First-principles data

| Formula | Symmetry | Case | Functional | Remark | Result |
|---|---|---|---|---|---|
| EuCu4P3 | P4/mmm | (102) surface | DFT-r2SCAN | on (102), N next to Eu, H to P | energy of NH3's fragments side by side in r2SCAN 0.21 eV |
| Nb4VRh5 | P4/mmm | - | DFT-PBEsol | - | energy of formation -0.42 eV per atom |
| SrCu4Au3O12 | Im-3 | - | DFT-r2SCAN | - | bulk modulus 183 GPa |
| Sn-for-Ga substitution at the Pt/GaN interface, Pt(311) on GaN(10-10) | - | sheet concentration of 2.02×10¹⁴ atoms/cm² | DFT-HSE06 | a lone dopant may differ; an idealized interface; the same calculation in r2SCAN failed its lab check on Si and Ge | shift of the electron barrier (doped less clean) -0.28 eV |
| Cd5Te4S | R3m | - | DFT-r2SCAN | - | bulk modulus 43 GPa |
| stannite Cu2HgSiTe4 | - | - | DFT-HSE06 | - | calculated band gap 0.85 eV |
| PdSnSe4 | P2/m | - | r2SCAN+rVV10 | - | elastic constant (C44) 45.1 GPa; elastic constant (C55) 17.5 GPa; elastic constant (C66) 8.7 GPa; elastic constant (C15) 1.5 GPa; elastic constant (C25) -9.4 GPa; elastic constant (C35) 8.7 GPa |
| B2 ZrZn | - | holes | r2SCAN + spin-orbit coupling | The undoped crystal's own electrons and holes change the coefficient by 10 μV/K or more up to 10²¹ per cm³ at 300 K, up to 10²¹ at 600 K and up to 10²¹ at 900 K, and the second set's often at heavier doping and lower temperature too. Those values hang on the overlap, and on giving electrons and holes the same relaxation time. HSE06 gives these bands no gap | Seebeck coefficient at 300 K (doping 1e+18 per cm³) 19 μV/K; Seebeck coefficient at 300 K (doping 1e+19 per cm³) 20 μV/K; Seebeck coefficient at 300 K (doping 1e+20 per cm³) 26 μV/K; Seebeck coefficient at 300 K (doping 1e+21 per cm³) 35 μV/K |
| ZnGa2GeN4(210) surface | Pc | - | DFT-r2SCAN | - | surface energy 1.84 J/m² |
| MgIn2GeN4 | I-42m | - | DFT-r2SCAN | - | rms displacement along one axis at 0 K (Mg) 0.050 Å; rms displacement along one axis at 0 K (In) 0.034 Å; rms displacement along one axis at 0 K (Ge) 0.034 Å; rms displacement along one axis at 0 K (N) 0.052 Å |
| ErSb(100) deposited on RbH(100), lattice match 2 | - | - | r2SCAN+rVV10 | this method failed a lab check: work of separation | work of separation 0.454 J/m² |
| Sc(0001)/single-layer MoSSe (Se side down) junction | - | - | r2SCAN+rVV10 | the sheet didn't stay whole | unrelaxed work of separation 2.29 J/m²; spacing 2.02 Å; work function of the contact 3.86 eV; change of vacuum level on adding the sheet 1.14 eV |
| SrCaPdZn | R3m | - | r2SCAN+rVV10 | - | field gradient Vzz (Sr) -1.22 ×10²¹ V/m²; field gradient's asymmetry (Sr) 0.00; quadrupole coupling size (Sr) 8.99 MHz; highest NQR line (Sr) 1.50 MHz; field gradient Vzz (Ca) 0.23 ×10²¹ V/m²; field gradient's asymmetry (Ca) 0.00 |
| Ag3UI2F6 | C2/m | - | r2SCAN+U shifted to the HSE06 gap | - | refractive index at 589 nm (at 40° from a) 1.86; refractive index at 589 nm (along b) 1.95; refractive index at 589 nm (at 43° from c) 2.00 |
| AgCuCdSiSe4 | I-4 | Al on Si's site | r2SCAN with HSE06 band edges | - | unpaired electrons (charge 0) 1; unpaired electrons (charge -1) 0.00 |
| CsUS3 | P6_3/mmc | - | r2SCAN+rVV10 shifted to the HSE06 gap | - | calculated onset above band gap 0.02 eV; onset of direct absorption at 10 per μm 2.46 eV; direct absorption at 589 nm 0.55 per μm; efficiency of an ideal solar cell 0.5 μm thick by direct absorption 16.5 % |